Simulation summary

* PtCs$_{2}$As$_{2}$ in Cmcm, orthorhombic: r²SCAN+rVV10 cell volume (20 atoms) 662.8 Å³
* IrLaCa$_{2}$ in Cmcm, orthorhombic: r²SCAN+rVV10 conventional cell volume (16 atoms) 496.6 Å³, volume per atom 31.04 Å³
* GdY3C8 in Immm: MACE-MPA-0 (machine-learned potential) cell volume (Z = 2) 338.6 Å³, volume per atom 14.11 Å³
* Li7BiSe2 in Ibam: r2SCAN conventional cell volume (Z = 8) 1477 Å³, volume per atom 18.46 Å³
* Ac3Al3Si3O12N2 in C2: r2SCAN volume of the unit cell (46 atoms) 580.5 Å³
* ZnIr$_{2}$La$_{2}$ in Immm, orthorhombic: SevenNet-0 (machine-learned potential) unit cell volume 226.0 Å³, number of formula units Z 2
* K$_{5}$SiO$_{5}$H in C2/m, monoclinic: r2SCAN cell volume (Z = 4) 793.0 Å³, volume per atom 16.52 Å³
* ScB$_{2}$N$_{3}$ in Cm, monoclinic: PBE conventional cell volume 211.5 Å³, number of formula units Z 4, volume per atom 8.811 Å³
* SnNiTe$_{2}$ in R$\bar{3}$m, rhombohedral: WC unit cell volume (hexagonal axes, 12 atoms) 285.2 Å³
* PbSi$_{2}$Ge$_{3}$ in C222$_{1}$, orthorhombic: r2SCAN unit cell volume 579.3 Å³, number of atoms in the cell 24
* UPb$_{2}$Rb$_{2}$Se$_{6}$ in C2/m, monoclinic: r²SCAN+rVV10 unit-cell volume 749.5 Å³, number of atoms in the cell 22, volume per atom 34.07 Å³
* Re$_{4}$Nb in I4/mmm, tetragonal: r2SCAN conventional cell volume (10 atoms) 153.6 Å³
* InGaB2N3Sb in Cm: r2SCAN cell volume V (Z = 2) 259.6 Å³
* Al$_{3}$NiAg$_{2}$ in P3m1, trigonal: MACE-MPA-0 (machine-learned potential) unit cell volume 93.40 Å³, number of formula units Z 1
* VNdO$_{4}$ in P2$_{1}$/c, monoclinic: r2SCAN unit cell volume (Z = 4) 320.6 Å³
* GaI$_{3}$O$_{9}$ in P6$_{3}$, hexagonal: MACE-MPA-0 (machine-learned potential) unit cell volume (Z = 2) 399.9 Å³